Computed values

r2SCAN meta-GGA run on PtHfBa2O6 [Fm-3m] finished: Poisson's ratio (Hill average) = 0.262, longitudinal speed of sound in a polycrystal = 5.919 km/s, transverse speed of sound in a polycrystal = 3.363 km/s, elastic Debye temperature = 465.3 K
r2SCAN meta-GGA run on PbPtO3 [Cmcm] (remark: doubtful: two programs disagree under PBEsol) finished: Poisson's ratio (Hill average) = 0.319, longitudinal speed of sound in a polycrystal = 4.106 km/s